Crystal  Symmetry  Theory  Span between the two doping limits [eV]
rhombohedral tellurium trioxide (TeO3)  R-3c, #167  derived from HSE06, and from the study of doping limits (r2SCAN, against HSE06's band edges)  4.05